DFT results

Task: estimate the a photodiode's simulation (drift-diffusion, with HSE06's gap and AMSET on r2SCAN's bands) result for MgInGaTe2Se2 (space group R3m, #160).
Answer: photodiode 3 dB bandwidth 31.89 GHz, bandwidth-efficiency product (BEP) 31.85 GHz, saturation current density J_sat 4445.9 A/cm² and QE (λ = 430 nm) 100 %